Simulation summary

formula  symmetry  functional  result
Hf2GaC  R3m  DFT-PBEsol  conventional cell volume (hexagonal axes) 191.4 Å³; number of atoms in the cell 12
Lu3Ir  Pnma  DFT (r2SCAN)  volume of the conventional unit cell (16 atoms) 392.2 Å³
Zn<sub>5</sub>Si  P-62m, no. 189  DFT (r2SCAN)  conventional cell volume (6 atoms) 89.25 Å³
ScW<sub>4</sub>N<sub>6</sub>  P-31m, no. 162  DFT (r2SCAN)  unit cell volume (Z = 2) 234.3 Å³
Y7GeW8O32  P1  r²SCAN+U  unit cell volume 598.6 Å³; number of atoms in the cell 48
Al<sub>2</sub>GaP<sub>2</sub>As  Imm2, no. 44  SevenNet-0+D3(BJ) (machine-learned potential)  unit cell volume (12 atoms) 251.7 Å³
HfZr<sub>3</sub>Se<sub>8</sub>  P-4m2, no. 115  SevenNet-l3i5+D3(BJ) (machine-learned potential)  volume of the conventional unit cell 283.3 Å³; number of formula units Z 1
In<sub>3</sub>GaP<sub>4</sub>  R-3m, no. 166  DFT-PBEsol  unit cell volume (hexagonal axes) 464.4 Å³; number of formula units Z 3; volume per atom 19.35 Å³
Sr<sub>3</sub>Au<sub>8</sub>  Immm, no. 71  MS2  cell volume V (Z = 2) 521.4 Å³; volume per atom 23.70 Å³
Rb2CeBr6  Fm-3m  r²SCAN+rVV10  unit-cell volume 1270 Å³; number of atoms in the cell 36
NaCuS4  P2/m  DFT (r2SCAN)  unit-cell volume (6 atoms) 113.0 Å³
Cu<sub>12</sub>OsO<sub>4</sub>(PO<sub>4</sub>)<sub>3</sub>  Cm, no. 8  r²SCANh  cell volume 743.7 Å³; number of atoms in the cell 64
ThTc2Si2  I4/mmm  optB86b-vdW  cell volume V (10 atoms) 177.0 Å³
MgCd4Te5  I-4m2  optB86b-vdW  cell volume 697.3 Å³; number of formula units Z 2
ZrCoGe  Pnma  DFT-PBEsol  conventional cell volume 180.5 Å³; number of formula units Z 4; volume per atom 15.05 Å³
La<sub>3</sub>Mg<sub>3</sub>Pt<sub>2</sub>Cu  P-62m, no. 189  DFT (r2SCAN)  conventional cell volume 212.6 Å³; number of formula units Z 1; volume per atom 23.62 Å³
PO  P-1, no. 2  r²SCAN+rVV10  cell volume V (80 atoms) 1178 Å³
LiAu<sub>2</sub>  Fd-3m, no. 227  DFT (r2SCAN)  conventional cell volume 460.2 Å³; number of formula units Z 8; volume per atom 19.18 Å³
CaLaPd<sub>2</sub>Si<sub>4</sub>  Amm2, no. 38  r²SCAN+rVV10  unit cell volume 304.4 Å³; number of formula units Z 2
LiMg2InO4  P4/mmm  r²SCAN+rVV10  volume of the unit cell 78.72 Å³; number of atoms in the cell 8; volume per atom 9.840 Å³
ZrMoPt<sub>4</sub>Si<sub>6</sub>  Pm, no. 6  PET-OMat-S (machine-learned potential)  unit cell volume 188.2 Å³; number of formula units Z 1
MgLu2O4  I4/mmm  MACE-MPA-0 (machine-learned potential)  unit cell volume 161.6 Å³; number of atoms in the cell 14; volume per atom 11.54 Å³
MgRuAs<sub>2</sub>  R3m, no. 160  DFT-PBE  unit cell volume (hexagonal axes) 285.2 Å³; number of formula units Z 3; volume per atom 23.77 Å³
CaLa2Ir  R-3m  PET-OMat-S (machine-learned potential)  cell volume (hexagonal axes, 12 atoms) 451.1 Å³
NiPt3O8  P-3m1  rev-vdW-DF2  conventional cell volume (12 atoms) 135.9 Å³
RbCaSbI6  P312  DFT-PBEsol  conventional cell volume (Z = 1) 421.5 Å³
ordered WS<sub>0.5</sub>Se<sub>1.5</sub>  P3m1, no. 156  GFN1-xTB (tight binding)  cell volume (6 atoms) 109.9 Å³; volume per atom 18.32 Å³
ScPt7  Fm-3m  DFT (LDA)  unit-cell volume (Z = 4) 481.2 Å³
LiVMoS<sub>4</sub>  Pmma, no. 51  DFT (r2SCAN)  unit-cell volume (14 atoms) 233.1 Å³; volume per atom 16.65 Å³
Ca<sub>3</sub>NiMn<sub>6</sub>O<sub>16</sub>  Cm, no. 8  DFT (r2SCAN)  unit cell volume 585.5 Å³; number of formula units Z 2
Zr<sub>4</sub>C<sub>2</sub>NO  Cmmm, no. 65  hybrid DFT (HSE06)  cell volume V 198.0 Å³; number of atoms in the cell 16; volume per atom 12.38 Å³
Cs3RbK2Sb2  P3m1  PET-MAD-S 1.6+D3(BJ) (machine-learned potential)  unit cell volume 390.4 Å³; number of formula units Z 1